Calculated properties

[r2SCAN meta-GGA] Y5CuS4 in C2/m: electric field gradient Vzz at Cu = -2.05 ×10²¹ V/m², Cu quadrupolar asymmetry parameter ηQ = 0.77, Cu quadrupolar coupling magnitude = 10.9 MHz, Cu NQR frequency ν_NQR (highest line) = 5.96 MHz
[HSE06 hybrid DFT] cubic boron monoarsenide, Si_B–V_B complex (remark: another spin is within 0.1 eV): total magnetization for charge state q = +1 = 1 μB